Compound & Symmetry & Method & Remark & Result \\
\hline
Cu2HgSiSTeSe2 & Cm & LDA & - & conventional cell volume (Z = 2) 351.7 Å³ \\
L10 GaTi & P4/mmm & PBEsol & - & conventional cell volume 30.22 Å³; number of atoms in the cell 2; volume per atom 15.11 Å³ \\
AuIn2Sn & P-3m1 & PBEsol & - & conventional cell volume 198.2 Å³; number of atoms in the cell 8 \\
PbCdSn2Te4 & P2/m & HSE06 & - & conventional cell volume (8 atoms) 253.2 Å³ \\
MnRuSnTi & I-4m2 & r²SCAN & - & conventional cell volume (Z = 2) 126.5 Å³ \\
AlCu & P4/mmm & PET-OMat-S (machine-learned potential) & doubtful: it relaxed to a cell whose proportions differ from the given one's by over 8% & conventional cell volume (Z = 1) 26.67 Å³ \\
Ga6As5Sb & P3m1 & PET-MAD-S 1.6 (machine-learned potential) & - & conventional cell volume (12 atoms) 285.9 Å³ \\
CoTa & R-3m & r²SCAN & - & conventional cell volume (hexagonal axes) 1090 Å³; number of formula units Z 39 \\
GeO8Sn3 & Pmmm & PBE & - & conventional cell volume 143.2 Å³; number of atoms in the cell 12; volume per atom 11.93 Å³ \\
hexagonal B2Re & - & MS2 & - & conventional cell volume (Z = 2) 53.82 Å³ \\
BiFe2O6Sb & Cmc21 & r²SCAN & - & conventional cell volume (40 atoms) 540.0 Å³ \\
KNaAl2Po3Te & C2 & r2SCAN+SOC & - & conventional cell volume (Z = 2) 532.0 Å³; volume per atom 33.25 Å³ \\
O3PbZr & P4mm & PBE & - & conventional cell volume (5 atoms) 74.38 Å³ \\
Be3O4Zn & I-42m & r2SCAN+rVV10 & - & conventional cell volume 126.6 Å³; number of formula units Z 2 \\
HfO6Pb2Zr & R3m & MACE-MPA-0 (machine-learned potential) & - & conventional cell volume (hexagonal axes, 30 atoms) 449.8 Å³ \\
Ag2Br4Pb & C2/m & GFN1-xTB (tight binding) & - & conventional cell volume 422.8 Å³; number of formula units Z 2 \\
LuSe & F-43m & PBEsol & - & conventional cell volume (8 atoms) 234.0 Å³; volume per atom 29.26 Å³ \\
AgCuSiTe4Zn & I-4 & r2SCAN+rVV10 & - & conventional cell volume (Z = 2) 443.8 Å³ \\
CuP2 & P21/c & r²SCAN & - & conventional cell volume 191.8 Å³; number of atoms in the cell 12 \\
F6OS2Si & P1 & r2SCAN+rVV10 & - & conventional cell volume 163.9 Å³; number of formula units Z 1 \\
Mn5O12Ti & C2/m & r2SCAN+U+rVV10 & - & conventional cell volume (36 atoms) 381.6 Å³ \\
F2KNO & Pnma & SevenNet-0 (machine-learned potential) & doubtful: it relaxed to a cell whose proportions differ from the given one's by over 8% & conventional cell volume 352.2 Å³; number of formula units Z 4 \\
Br2Cr & P21/c & r2SCAN+rVV10 & - & conventional cell volume (6 atoms) 156.5 Å³; volume per atom 26.09 Å³ \\
Ca3FN3Si & C2/c & r²SCAN & - & conventional cell volume (64 atoms) 875.5 Å³; volume per atom 13.68 Å³ \\
MoNbSe2Te2 & P3m1 & rVV10 & - & conventional cell volume 148.8 Å³; number of formula units Z 1; volume per atom 24.80 Å³ \\
Si2Y & Cmcm & PBEsol & - & conventional cell volume (12 atoms) 232.9 Å³; volume per atom 19.41 Å³ \\
Cd2S3SeZn2 & P3m1 & Stillinger-Weber (force field) & - & conventional cell volume 182.9 Å³; number of formula units Z 1 \\
CaO4SnZn2 & Pmm2 & PBEsol & - & conventional cell volume (8 atoms) 126.9 Å³ \\
Mg30NiVO32 & P4/mmm & r2SCAN+U & - & conventional cell volume 596.5 Å³; number of formula units Z 1; volume per atom 9.320 Å³ \\
F6KLaPb & P3 & PBEsol+D3(BJ) & doubtful & conventional cell volume 134.9 Å³; number of atoms in the cell 9; volume per atom 14.98 Å³ \\
Hf3N2Zr & Amm2 & r²SCAN & - & conventional cell volume 186.6 Å³; number of formula units Z 2 \\
Sb3Sr4 & I-43d & r²SCAN & - & conventional cell volume 1001 Å³; number of atoms in the cell 28 \\